Calculated properties

With r2SCAN, we obtain for skutterudite YRu₄P₁₂ (remark: metallic, and in good metals electrons carry most of the heat) an electronic thermal conductivity by Wiedemann Franz at 300 K of 2.8 W/(m K), a bulk over shear modulus of 1.64, a longitudinal sound speed of 7.59 km/s, a transverse sound speed of 4.40 km/s, a mean sound speed of 4.88 km/s, a Debye temperature of 585 K and a minimum lattice thermal conductivity of 1.5 W/(m K).

With r2SCAN with HSE06 band edges, we obtain for Mg at the Ga position (Mg_Ga) in orthorhombic LaGaO₃ a unpaired electrons (charge +1) of 0.00, a unpaired electrons (charge 0) of 1 and a unpaired electrons (charge -1) of 0.00.

With r2SCAN, we obtain for CuZn₇ (space group P6̄m2) an absorption of a small sphere in water (400 to 700 nm) of 5.7 μm²/μm³ and an absorption of a small sphere in water (700 to 1350 nm) of 4.3 μm²/μm³.

Calculations on CaLaFeTaO₆ (space group Pc) with r2SCAN+U yield a bulk modulus of 157 GPa.

Calculations on C6H10Ag2I2N2S2 (space group P-1) with r2SCAN+rVV10 yield an elastic constant (C24) of 2.8 GPa, an elastic constant (C25) of 0.0 GPa, an elastic constant (C26) of 0.5 GPa, an elastic constant (C34) of 3.5 GPa, an elastic constant (C35) of 3.9 GPa and an elastic constant (C36) of 1.2 GPa.

With r2SCAN, we obtain for TlLaF₄ (space group P4/mmm) a volume of 18 Å³ per atom.

Calculations on Ni₄Al (space group I4/m) with PBEsol+DMFT at 600 K with a fixed double counting yield a magnetic ions' share of the states at the poorer edge of the gap by DMFT, taken as 0 if there is no gap or a wide band sets it of 0.00 %.

With r2SCAN, we obtain for BaMg₅Ag₂ (space group Immm) a states at the Fermi level of 0.62 per eV per atom.